Computed values

- Zn₅NiTi (P4/mmm), (001) biaxial strain, ε = +1.6%: WC density of states within about 0.2 eV of the Fermi level 0.424 states/eV per atom
- Mo₄W₅Ta (P4/mmm), (110) surface, 4.5-Å-thick slab: PBEsol (remark: doubtful) density of states within about 0.2 eV of the Fermi level 1.032 states/eV per atom
- RhIrMoV (Pmmm): r2SCAN+SOC density of states within about 0.2 eV of the Fermi level 0.813 states/eV per atom, mean Fermi velocity 5.107 10⁵ m/s
- Ti3HfC4 (Cmmm), -3% biaxial strain in the (001) plane: r2SCAN density of states within about 0.2 eV of the Fermi level 0.128 states/eV per atom, mean in-plane stress, positive in tension -19.15 GPa
- SrAu2Al (R-3m), on the lattice of SrPt2Al: r2SCAN+SOC density of states within about 0.2 eV of the Fermi level 0.409 states/eV per atom, mean Fermi velocity 7.206 10⁵ m/s
- Ag4SrCS (P-6m2): SCAN density of states within about 0.2 eV of the Fermi level 0.229 states/eV per atom
- Au₂BaP₂ (I4/mmm): r2SCAN density of states within about 0.2 eV of the Fermi level 0.191 states/eV per atom
- Ca2CuIn (P4/mmm), on the lattice of Ca2AgIn: r2SCAN-L density of states within about 0.2 eV of the Fermi level 0.699 states/eV per atom
- WTi₂Si₂, film with its surfaces parallel to the (101) planes, ~11 Å thick, indexed on the ordered crystal's axes, outermost Ti replaced by Zr: r2SCAN density of states within about 0.2 eV of the Fermi level 0.449 states/eV per atom
- Sc₂YAs₃ (I4/mmm): WC density of states within about 0.2 eV of the Fermi level 0.130 states/eV per atom
- Ga₂In₂NSb₃ (P3m1), [112̄0]–[0001] shear strain: +3.6%: r2SCAN+SOC density of states within about 0.2 eV of the Fermi level 0.129 states/eV per atom
- CaCdAl4Ge2 (R-3m), on the lattice of CaCuAl4Ge2: PBEsol density of states within about 0.2 eV of the Fermi level 0.218 states/eV per atom
- TaMn2Ga (P4/mmm), +3.6% biaxial strain in the (001) plane: LDA density of states within about 0.2 eV of the Fermi level 0.801 states/eV per atom, mean Fermi velocity 2.260 10⁵ m/s, spin polarisation near the Fermi level -69.62 %, largest spin moment on one atom 1.006 μB, magnetocrystalline anisotropy (positive for an easy axis) 0.244 meV/atom, magnetocrystalline anisotropy per volume (positive for an easy axis) 2.971 MJ/m³
- Mg3Sc4Al (P4/mmm): AM05 density of states within about 0.2 eV of the Fermi level 0.961 states/eV per atom
- ordered In₀.₅Ga₀.₅N (Cmmm): HSE06 density of states within about 0.2 eV of the Fermi level 0.247 states/eV per atom
- Ni₄PdFe (C2/m), (100) surface, 15.1-Å-thick slab: HSE06 density of states within about 0.2 eV of the Fermi level 0.278 states/eV per atom, spin polarisation near the Fermi level -32.65 %, largest spin moment on one atom 3.473 μB